DFT results

formula & functional & remark & result \\
\hline
GaSe(0001) (P6_3/mmc) with an Au2O3(100) overlayer & r²SCAN+rVV10 & - & work of separation 0.45 J/m²; shortest distance across 2.52 Å; interface dipole 1.33 eV \\
P4mm BaTiO3(110) on R-3m B(11-20) & r²SCAN+rVV10 & - & work of separation 1.87 J/m²; shortest distance across 1.42 Å; interface dipole -1.06 eV \\
tetragonal YSi2(001) with a MoB2(10-14) overlayer & r²SCAN+rVV10 & - & work of separation 2.35 J/m²; shortest distance across 2.00 Å; contact potential 0.366 eV \\
C2/m As2Te3(001) on F-43m ZnS(100) & r²SCAN+rVV10 & - & work of separation 0.402 J/m²; shortest distance across 2.64 Å; interface dipole -0.708 eV \\
Im-3m Nb(110) on P-31c Ti6O(10-10) & r²SCAN+rVV10 & - & work of separation 3.96 J/m²; shortest distance across 2.46 Å; contact potential 1.37 eV \\
Y3GaO6(110) with a Rb2PtS2(001) overlayer & r²SCAN+rVV10 & - & work of separation 0.907 J/m²; shortest distance across 2.69 Å; interface dipole -1.87 eV \\
MgO(100) with a Ca4Al6O13(100) overlayer & r²SCAN+rVV10 & - & work of separation 0.759 J/m²; shortest distance across 1.83 Å; interface dipole -0.970 eV \\
HfS2(0001) with an Ag3Sn(001) overlayer & r²SCAN+rVV10 & this method failed a lab check: work of separation & work of separation 0.50 J/m² \\
AlN(11-20) with a ZrH2(112) overlayer & r²SCAN+rVV10 & this method failed a lab check: work of separation & work of separation 1.51 J/m² \\
P42/mnm RuO2(100) on Fm-3m HfO2(111) & r²SCAN+rVV10 & this method failed a lab check: work of separation & work of separation 2.07 J/m² \\
Sr3SiO5(101) with a Nb5B6(010) overlayer & r²SCAN+rVV10 & this method failed a lab check: work of separation & work of separation 1.90 J/m² \\
ZrAl3(001) with a Sn(100) overlayer, lattice match 2 & r²SCAN+rVV10 & - & work of separation 2.07 J/m²; shortest distance across 2.91 Å; contact potential -0.152 eV \\
SnSe(010) (Cmcm) with an Ag3PS4(100) overlayer & r²SCAN+rVV10 & - & work of separation 0.43 J/m²; shortest distance across 2.67 Å; interface dipole 0.65 eV \\
CaI2(0001) with a Ga(100) overlayer & r²SCAN+rVV10 & this method failed a lab check: work of separation & work of separation 0.247 J/m² \\
KHoS2(10-11) with a RbTbSe2(10-14) overlayer & r²SCAN+rVV10 & - & work of separation 0.38 J/m²; shortest distance across 2.94 Å; interface dipole 0.41 eV \\
Cu2HgSiS4(010) with a Bi2Te2S(0001) overlayer & r²SCAN+rVV10 & - & work of separation 0.27 J/m²; shortest distance across 3.49 Å; interface dipole -0.07 eV \\